DFT results

La6MnGe2S14 in #143; r2SCAN; isochoric heat capacity (50 K): 150 J/(mol K); isochoric heat capacity (100 K): 331 J/(mol K); isochoric heat capacity (200 K): 481 J/(mol K); isochoric heat capacity (298 K): 527 J/(mol K); isochoric heat capacity (600 K): 561 J/(mol K); isochoric heat capacity (1000 K): 568 J/(mol K)
As2Te2S in #2; r2SCAN+rVV10; isochoric heat capacity (50 K): 55.0 J/(mol K); isochoric heat capacity (100 K): 88.0 J/(mol K); isochoric heat capacity (200 K): 111.5 J/(mol K); isochoric heat capacity (298 K): 118.0 J/(mol K); isochoric heat capacity (600 K): 123.0 J/(mol K); isochoric heat capacity (1000 K): 124.0 J/(mol K)